DFT results

ScAlN2 (space group P-4m2), +1% biaxial strain in the (001) plane by PBEsol -> shear modulus (Hill average) 59.13 GPa, Young's modulus (Hill average) 158.5 GPa, elastic constant C11 284.9 GPa, elastic constant C12 69.27 GPa, elastic constant C13 142.9 GPa